DFT results

At the r2SCAN level, SrPuV2O8 (space group I-4m2) shows a shortest V–O bond length of 1.71 Å, a shortest Pu–O bond length of 2.36 Å and a shortest Sr–O bond length of 2.45 Å.
According to r2SCAN+rVV10, LiSO3Cl (space group C2/m) has an average vibrational frequency of the lithium atoms of 388 cm^-1, an average vibrational frequency of the sulfur atoms of 641 cm^-1, an average vibrational frequency of the chlorine atoms of 173 cm^-1 and an average vibrational frequency of the oxygen atoms of 503 cm^-1.
At the HSE06 level, CdMnCr4Se8 (space group F-43m) shows a volume of 22 Å3/atom.
At the r2SCAN+rVV10 with HSE06 band edges level, N substituting for Te in ScInTe3 (space group Cmc21) (Wyckoff 4a (0, 0.4, 0.69), at the chemical potential limit that most favors the defect) shows an E_f(q = 0, EF = E_VBM) of 2.12 eV and an E_f(q = -1, EF = E_VBM) of 2.15 eV.
At the r2SCAN level, ordered Sn0.25Ge0.125Si0.625 (space group Pm) shows a ΔEf of 0.1 eV/atom.
At the PET-OMat-S (machine-learned potential) level, CsTiSe2 (space group C2/c) shows a ΔEf of -1.2 eV/atom.
According to r2SCAN+rVV10, YTeF (space group P4/nmm) (300 K) has a cubic anharmonic force as a percentage of the harmonic force at classical thermal displacements of 15, a four-phonon share of heat-carrying phonon scattering in per cent of 10 and a percentage of lattice thermal conductivity from wave-like tunnelling of 11.
According to r2SCAN+rVV10, InSe(0001) [P-6m2] with a body-centered cubic V(111) overlayer (remark: this method failed a lab check: work of separation) has a work of separation per unit area of 2.76 J/m^2.
At the HSEsol level, ordered In1.5Al0.5F3 (space group Immm) shows a net magnetic moment μ of 0.0 μ_B/atom.
At the r2SCAN level, Dy6ReO12 (space group R-3) shows a G-modulus of 42 GPa and an E-modulus of 115 GPa.
At the r2SCAN+rVV10 level, Y3Cu2In3 (space group P-62m) shows a bulk elastic modulus of 74 GPa.
At the HSE06 level, Si on Hf's site next to Sr on Hf's site in HfO2 (space group Pca21) (remark: some electrons of Si_Hf–Sr_Hf(-4) may be the host's own; shallow levels aren't counted) shows a lowest stable charge state of -4 e.